Calculated properties

Task: estimate the r2SCAN meta-GGA result for Ti4CrC5 (I4/m).
Answer: unit cell volume 197.0 Å³, number of formula units Z 2 and volume per atom 9.850 Å³

Q: What does DFT (PBEsol) give for Ga2V2Nb (C2/m)?
A: The volume of the conventional unit cell (Z = 2) is 146.1 Å³.

Task: estimate the DFT (PBE) result for tin dioxide (SnO2) (P42/nmc).
Answer: volume of the conventional unit cell (Z = 2) 70.89 Å³

Q: What does PET-OMat-S (machine-learned potential) give for alpha-cobalt?
A: The volume of the conventional unit cell (2 atoms) is 21.58 Å³ and the volume per atom is 10.79 Å³.

Q: What does HSE06 hybrid DFT give for Ni4In3Sn3 (P2/c)?
A: The volume of the conventional unit cell is 356.6 Å³ and the number of atoms in the cell is 20.

Q: What does r2SCAN+rVV10 give for IrTb6I10 (P-1)?
A: The unit-cell volume is 626.1 Å³ and the number of atoms in the cell is 17.

Task: estimate the DFT (PBEsol) result for Cd6STeSe4 (C2/m).
Answer: cell volume V 545.4 Å³ and number of formula units Z 2

Q: What does HSE06 hybrid DFT give for Mg6GeN2S (P4/mmm)?
A: The volume of the conventional unit cell (Z = 1) is 148.1 Å³ and the volume per atom is 14.81 Å³.